{"formula": "tetragonal ZrAu8", "sg": "I4/mmm, no. 139", "xc": "r2SCAN meta-GGA", "unscreened free-electron (Drude) plasma energy [eV]": 4.45, "minimum unscreened plasma energy over polarizations [eV]": 4.19, "lowest plasmon energy [eV]": 10.70, "plasmonic FOM (−Re ε/Im ε) at 633 nm": 0.67, "solar absorptance of an opaque sample [%]": 37, "luminous transmittance of a 10 nm thick film [%]": 40}
{"formula": "rhombohedral Sr3Pt8Bi", "sg": "R3m, no. 160", "xc": "r2SCAN meta-GGA", "unscreened free-electron (Drude) plasma energy [eV]": 3.21, "minimum unscreened plasma energy over polarizations [eV]": 2.81, "solar absorptance of an opaque sample [%]": 42, "luminous transmittance of a 10 nm thick film [%]": 23, "spectral width of the indefinite-permittivity range [eV]": 0.00, "average imaginary part of the interband relative permittivity (800–2500 nm)": 39}
{"formula": "cubic LaMn4P12", "sg": "Im-3, no. 204", "xc": "r2SCAN meta-GGA", "unscreened free-electron (Drude) plasma energy [eV]": 1.52, "lowest plasmon energy [eV]": 21.46, "solar absorptance of an opaque sample [%]": 56, "luminous transmittance of a 10 nm thick film [%]": 24, "average imaginary part of the interband relative permittivity (800–2500 nm)": 16}
{"formula": "orthorhombic NbZn5", "sg": "Cmmm, no. 65", "xc": "r2SCAN meta-GGA", "unscreened free-electron (Drude) plasma energy [eV]": 4.67, "minimum unscreened plasma energy over polarizations [eV]": 4.03, "lowest plasmon energy [eV]": 14.30, "solar absorptance of an opaque sample [%]": 48, "luminous transmittance of a 10 nm thick film [%]": 23, "spectral width of the indefinite-permittivity range [eV]": 0.00}
{"formula": "Sr2Zn4GaSi3", "sg": "P-4m2", "xc": "r2SCAN meta-GGA", "unscreened free-electron (Drude) plasma energy [eV]": 4.46, "minimum unscreened plasma energy over polarizations [eV]": 1.57, "lowest plasmon energy [eV]": 13.59, "solar absorptance of an opaque sample [%]": 46, "luminous transmittance of a 10 nm thick film [%]": 24, "spectral width of the indefinite-permittivity range [eV]": 0.16}
{"formula": "tetragonal Y2NiAuAl6", "sg": "P4mm, no. 99", "xc": "r2SCAN meta-GGA", "unscreened free-electron (Drude) plasma energy [eV]": 4.65, "minimum unscreened plasma energy over polarizations [eV]": 4.15, "lowest plasmon energy [eV]": 14.45, "plasmonic FOM (−Re ε/Im ε) at 633 nm": 0.07, "solar absorptance of an opaque sample [%]": 40, "luminous transmittance of a 10 nm thick film [%]": 20}
{"formula": "orthorhombic Ni6SiB2", "sg": "Immm, no. 71", "xc": "r2SCAN meta-GGA", "unscreened free-electron (Drude) plasma energy [eV]": 3.02, "minimum unscreened plasma energy over polarizations [eV]": 2.82, "lowest plasmon energy [eV]": 21.75, "plasmonic FOM (−Re ε/Im ε) at 633 nm": 0.27, "solar absorptance of an opaque sample [%]": 37, "luminous transmittance of a 10 nm thick film [%]": 26}
{"formula": "NiIn2", "sg": "Fddd", "xc": "r2SCAN meta-GGA", "unscreened free-electron (Drude) plasma energy [eV]": 5.08, "minimum unscreened plasma energy over polarizations [eV]": 4.61, "lowest plasmon energy [eV]": 12.46, "solar absorptance of an opaque sample [%]": 35, "luminous transmittance of a 10 nm thick film [%]": 21, "spectral width of the indefinite-permittivity range [eV]": 0.00}
{"formula": "monoclinic Mo2Ni6Rh", "sg": "C2/m, no. 12", "xc": "r2SCAN meta-GGA", "unscreened free-electron (Drude) plasma energy [eV]": 3.39, "minimum unscreened plasma energy over polarizations [eV]": 2.96, "lowest plasmon energy [eV]": 23.38, "solar absorptance of an opaque sample [%]": 32, "luminous transmittance of a 10 nm thick film [%]": 8, "spectral width of the indefinite-permittivity range [eV]": 0.00}
{"formula": "Pd2InGa2", "sg": "P-3m1", "xc": "r2SCAN meta-GGA", "unscreened free-electron (Drude) plasma energy [eV]": 5.67, "minimum unscreened plasma energy over polarizations [eV]": 5.19, "lowest plasmon energy [eV]": 12.95, "solar absorptance of an opaque sample [%]": 40, "luminous transmittance of a 10 nm thick film [%]": 19, "spectral width of the indefinite-permittivity range [eV]": 0.00}
{"formula": "triclinic AgTe2Se4", "sg": "P-1, no. 2", "xc": "r2SCAN+rVV10", "unscreened free-electron (Drude) plasma energy [eV]": 2.95, "minimum unscreened plasma energy over polarizations [eV]": 2.43, "lowest plasmon energy [eV]": 17.93, "solar absorptance of an opaque sample [%]": 47, "luminous transmittance of a 10 nm thick film [%]": 14, "spectral width of the indefinite-permittivity range [eV]": 0.00}
{"formula": "monoclinic Sc6PS5", "sg": "C2/m, no. 12", "xc": "r2SCAN meta-GGA", "unscreened free-electron (Drude) plasma energy [eV]": 4.35, "minimum unscreened plasma energy over polarizations [eV]": 3.79, "lowest plasmon energy [eV]": 2.44, "width of the transparent window on the high-energy side of the plasmon [eV]": 0.00, "plasmonic FOM (−Re ε/Im ε) at 633 nm": 1.5, "solar absorptance of an opaque sample [%]": 37}
{"formula": "rhombohedral La8As3SeS4", "sg": "R-3m, no. 166", "xc": "r2SCAN+rVV10", "unscreened free-electron (Drude) plasma energy [eV]": 3.80, "minimum unscreened plasma energy over polarizations [eV]": 3.67, "lowest plasmon energy [eV]": 1.66, "width of the transparent window on the high-energy side of the plasmon [eV]": 0.17, "solar absorptance of an opaque sample [%]": 53, "luminous transmittance of a 10 nm thick film [%]": 72}
{"formula": "monoclinic ordered NiSb1.5As0.5", "sg": "Pm, no. 6", "xc": "r2SCAN meta-GGA", "unscreened free-electron (Drude) plasma energy [eV]": 4.56, "minimum unscreened plasma energy over polarizations [eV]": 3.98, "lowest plasmon energy [eV]": 17.71, "solar absorptance of an opaque sample [%]": 40, "luminous transmittance of a 10 nm thick film [%]": 13, "spectral width of the indefinite-permittivity range [eV]": 0.00}
{"formula": "hexagonal V4InGaC2", "sg": "P-6m2, no. 187", "xc": "r2SCAN meta-GGA", "unscreened free-electron (Drude) plasma energy [eV]": 3.62, "minimum unscreened plasma energy over polarizations [eV]": 2.49, "lowest plasmon energy [eV]": 13.22, "solar absorptance of an opaque sample [%]": 47, "luminous transmittance of a 10 nm thick film [%]": 19, "spectral width of the indefinite-permittivity range [eV]": 0.00}
{"formula": "orthorhombic WFeCo", "sg": "Imma, no. 74", "xc": "r2SCAN meta-GGA", "unscreened free-electron (Drude) plasma energy [eV]": 3.88, "minimum unscreened plasma energy over polarizations [eV]": 3.65, "lowest plasmon energy [eV]": 21.52, "solar absorptance of an opaque sample [%]": 38, "luminous transmittance of a 10 nm thick film [%]": 16, "spectral width of the indefinite-permittivity range [eV]": 0.00}
{"formula": "tetragonal Pd7SnAs2Te2", "sg": "I4/mmm, no. 139", "xc": "r2SCAN meta-GGA", "unscreened free-electron (Drude) plasma energy [eV]": 4.60, "minimum unscreened plasma energy over polarizations [eV]": 1.31, "lowest plasmon energy [eV]": 15.27, "plasmonic FOM (−Re ε/Im ε) at 633 nm": 0.58, "solar absorptance of an opaque sample [%]": 32, "luminous transmittance of a 10 nm thick film [%]": 23}
{"formula": "orthorhombic V4Mn3Ga", "sg": "Pmmm, no. 47", "xc": "r2SCAN meta-GGA", "unscreened free-electron (Drude) plasma energy [eV]": 3.77, "minimum unscreened plasma energy over polarizations [eV]": 3.21, "lowest plasmon energy [eV]": 15.89, "solar absorptance of an opaque sample [%]": 46, "luminous transmittance of a 10 nm thick film [%]": 24, "spectral width of the indefinite-permittivity range [eV]": 0.00}
{"formula": "tetragonal TmNi2Ge2", "sg": "I4/mmm, no. 139", "xc": "r2SCAN meta-GGA", "unscreened free-electron (Drude) plasma energy [eV]": 5.06, "minimum unscreened plasma energy over polarizations [eV]": 4.54, "solar absorptance of an opaque sample [%]": 44, "luminous transmittance of a 10 nm thick film [%]": 41, "average imaginary part of the interband relative permittivity (800–2500 nm)": 24}
{"formula": "monoclinic Mg3Pd7", "sg": "C2/m, no. 12", "xc": "r2SCAN meta-GGA", "unscreened free-electron (Drude) plasma energy [eV]": 4.44, "minimum unscreened plasma energy over polarizations [eV]": 3.58, "plasmonic FOM (−Re ε/Im ε) at 633 nm": 0.32, "solar absorptance of an opaque sample [%]": 36, "luminous transmittance of a 10 nm thick film [%]": 24, "spectral width of the indefinite-permittivity range [eV]": 0.00}
{"formula": "PbSn2As2", "sg": "R-3m", "xc": "r2SCAN+rVV10", "unscreened free-electron (Drude) plasma energy [eV]": 4.49, "minimum unscreened plasma energy over polarizations [eV]": 4.15, "lowest plasmon energy [eV]": 15.19, "plasmonic FOM (−Re ε/Im ε) at 633 nm": 0.27, "solar absorptance of an opaque sample [%]": 30, "luminous transmittance of a 10 nm thick film [%]": 8}
{"formula": "cubic CeCr2Al20", "sg": "Fd-3m, no. 227", "xc": "r2SCAN meta-GGA", "unscreened free-electron (Drude) plasma energy [eV]": 2.73, "lowest plasmon energy [eV]": 16.33, "plasmonic FOM (−Re ε/Im ε) at 633 nm": 0.50, "solar absorptance of an opaque sample [%]": 28, "luminous transmittance of a 10 nm thick film [%]": 15, "average imaginary part of the interband relative permittivity (800–2500 nm)": 87}
{"formula": "tetragonal Sc5BSe4", "sg": "I4/m, no. 87", "xc": "r2SCAN meta-GGA", "unscreened free-electron (Drude) plasma energy [eV]": 3.60, "minimum unscreened plasma energy over polarizations [eV]": 3.35, "lowest plasmon energy [eV]": 1.20, "width of the transparent window on the high-energy side of the plasmon [eV]": 0.00, "solar absorptance of an opaque sample [%]": 63, "luminous transmittance of a 10 nm thick film [%]": 49}
{"formula": "tetragonal Hf5Ni2Ir", "sg": "I4/mcm, no. 140", "xc": "r2SCAN meta-GGA", "unscreened free-electron (Drude) plasma energy [eV]": 2.06, "minimum unscreened plasma energy over polarizations [eV]": 1.58, "lowest plasmon energy [eV]": 17.90, "plasmonic FOM (−Re ε/Im ε) at 633 nm": 0.02, "solar absorptance of an opaque sample [%]": 41, "luminous transmittance of a 10 nm thick film [%]": 23}